{"compound": "Po₅Te₄I", "space_group": "I4/mmm", "method": "r²SCAN+rVV10", "intraband plasma frequency maximised over crystal directions [eV]": 10.10}